{"compound": "tetragonal Al8Mn4Ca", "space_group": "I4/mmm", "method": "r²SCAN", "CV,m at 50 K [J/(mol K)]": 38, "CV,m at 100 K [J/(mol K)]": 147, "CV,m at 200 K [J/(mol K)]": 256, "CV,m at 298 K [J/(mol K)]": 291, "CV,m at 600 K [J/(mol K)]": 316, "CV,m at 1000 K [J/(mol K)]": 321}